Simulation summary

formula; space group; system; method; E_vac − E_VBM [eV]; experiment
orthorhombic KTlBr4; Pnna; (101) surface, outermost layer Br, subsurface Tl, Br, Br, Br and K, from the bulk band edges; r2SCAN+rVV10; 8.1; -
triclinic V4OF11; P1; (010) surface, outermost layer 2 F, subsurface V2F2, from the bulk band edges; r2SCAN+U; 7.3; -
monoclinic LiYW2O8; P2/c; (011) surface, outermost layer O, subsurface a half layer of Li2O2 and W, from the bulk band edges; HSE06; 8.8; -
SrH2S2; -; 2D slab, two layers, turned 180°, H over H; r2SCAN+rVV10; 5.5; -
Mn2FeWO6; P1; (001) surface, ending in Mn over 3 O, from the bulk band edges; HSE06; 6.2; -
Sr(AsF6)F; P-1; (1-10) surface, ending in F over F and F, from the bulk band edges; HSE06; 10.8; -
tetragonal HgBeTe2; I-42d; (101) surface, outermost layer a half layer of Te, subsurface Hg, from the bulk band edges; HSE06; 5.7; -
tetragonal La2Zn2SbAsO2; P4mm; (001) surface, outermost layer a half layer of Sb, subsurface La, from the bulk band edges; HSE06; 5.2; -
CaTiF6; Fm-3m; (100) surface; r2SCAN; 9.7; -
orthorhombic Gd3AlO6; Cmc2_1; (110) surface; r2SCAN; 5.1; -
tetragonal CsNaTe; P4/nmm; (100) surface, 13.1 Å film; MVS; 4.1; -
triclinic C20H26CoF8N4O10; P-1; (110) surface, outermost layer H (out of C2OH), subsurface C (out of C2OH), 2 H (out of FH2), HN (out of H2N), CH (out of COH), C, OH (out of OFH), CN, a half layer of H and CF, from the bulk band edges; r2SCAN+rVV10; 4.0; -
triclinic K2SnSe3; P-1; (001) surface, outermost layer Se, subsurface K, from the bulk band edges; r2SCAN+rVV10; 5.1; -
BaYCo2O5; Pmma; (101) surface, ending in half a plane of O over O and O, from the bulk band edges; r2SCAN; 4.2; -
orthorhombic Sr3GeO; Pnma; (100) surface, outermost layer 2 Sr, subsurface Ge, from the bulk band edges; r2SCAN+rVV10; 1.9; -
monoclinic Cu2HgSiTe3Se; Cm; (11-1) surface, outermost layer a half layer of Hg, subsurface Se, from the bulk band edges; HSE06; 5.0; -
sphalerite-type CdSe; -; (110) surface; r2SCAN+rVV10; 6.0; CdSe (phase not stated): surface ionisation energy 6.62 eV (single crystal, (110) face, 1x1 surface)
PbZrF6; Cmme; (001) surface, ending in Pb over 4 F, from the bulk band edges; r2SCAN; 6.3; -
orthorhombic MgB2C2; Pnnm; (010) surface; r2SCAN+rVV10; 2.7; -
orthorhombic MgGaVO4; Imma; (001) surface, outermost layer 2 O, subsurface 2 Mg, from the bulk band edges; HSE06; 5.8; -
monoclinic AlTe; C2/m; 2D slab, 2 layers; LDA; 5.2; -
orthorhombic Sr5In2P6; Pbam; (110) surface, outermost layer a half layer of Sr, subsurface P, from the bulk band edges; r2SCAN+rVV10; 2.7; -
La3Gd5O12; I212121; (011) surface, ending in GdO over O, from the bulk band edges; r2SCAN; 4.7; -
tetragonal ZnCN2; I-42d; (110) surface; r2SCAN+rVV10; 6.3; -